Mn5O8 (C2/m)
functional: r2SCAN+U
effective density of valence states at 300 K: 1.3e+20 per cm³
distance to the next valence band of its spin: 0.30 eV
distance to the valence top of the other spin: 0.14 eV

tetragonal YLaRu₂Sn₂ (P4mm), at the lattice parameters of CaLaRu₂Sn₂
functional: optB88-vdW
calculated band gap: 0.00 eV

tetragonal Ag₄ZrSe₄ (I4̄2m)
functional: r2SCAN+rVV10
volume: 25.5 Å³/atom

orthorhombic Ba₂OS (Cmc2₁)
functional: r2SCAN+rVV10
nearest neighbours (Ba–O): 2.50 Å
nearest neighbours (Ba–S): 3.02 Å

Pd2Cu2Zn (I4/mmm)
functional: LDA
formation energy: -0.30 eV/atom

monoclinic SnTaO₃ (C2), H interstitial, growth conditions giving the lowest defect formation energy
functional: r2SCAN with HSE06 band edges
formation energy with Fermi level in mid gap: -0.01 eV

trigonal Ba₂CaO₃ (P3̄m1)
functional: r²SCAN
hole mass (in the ab plane): 3.4 m_e
hole mass (along c): 1.7 m_e

tau-Co₂₀Al₃B₆, neutral vacant Co site, at (0.38, 0.38, 0.38), Wyckoff 32f, μ_Co at the Co-rich limit
functional: r²SCAN
unrelaxed formation energy: 1.77 eV
change of net moment: 0.9 μB

trigonal Li₂Pd₃Al (P3̄m1)
functional: r²SCAN
interband ε2 (3 eV): 8.1
interband ε2 (5 eV): 4.5

RbTlCeF6 (P42nm)
functional: r²SCAN
r2SCAN gap without the coupling: 2.25 eV

orthorhombic CaRhBi₂ (Cmcm)
functional: r2SCAN+rVV10
reflectance (450 nm): 44 %
reflectance (550 nm): 47 %
reflectance (633 nm): 48 %
reflectance (650 nm): 48 %

orthorhombic Cs₂LiVO₄ (Cmc2₁), conduction electrons
functional: HSE06 with spin–orbit coupling
remark: The electrons are so heavy that they may hop rather than move in bands, which the calculation assumes
Seebeck coefficient at 600 K (doping 1e+18 per cm³): -784 μV/K
Seebeck coefficient at 600 K (doping 1e+19 per cm³): -586 μV/K
Seebeck coefficient at 600 K (doping 1e+20 per cm³): -388 μV/K
Seebeck coefficient at 600 K (doping 1e+21 per cm³): -190 μV/K

hexagonal SrCuP (P6₃/mmc), temperature: 300
functional: Boltzmann equation in r2SCAN
remark: without scattering by electrons
mean lattice thermal conductivity at 300 K by the Boltzmann equation in r2SCAN: 7.00 W/(m K)
lattice thermal conductivity in its worst direction at 300 K by the Boltzmann equation in r2SCAN: 6.64 W/(m K)
ratio of the best direction's lattice thermal conductivity to the worst's at 300 K by the Boltzmann equation in r2SCAN: 1.08

tetragonal NaHgPS₄ (I4̄)
functional: r²SCAN
hole mass (harmonic mean over directions): 1.581 m_e

tetragonal Tb₅Zn₄In (P4/mmm), (110) facet
functional: r²SCAN
remark: on (110), with the saddle 0.08 eV below the gas
barrier to splitting gaseous NH3 in r2SCAN: 0.00 eV

monoclinic Sr₂ZnAsP (P2₁/m)
functional: r2SCAN+rVV10
electrons per atom (filled shells, Zn 3d): 10
band centre from the valence band top (filled shells, Zn 3d): -7.38 eV
electrons per atom (filled shells, As 4s): 1.8
band centre from the valence band top (filled shells, As 4s): -10.53 eV
electrons per atom (filled shells, As 4p): 4.8
band centre from the valence band top (filled shells, As 4p): -2.14 eV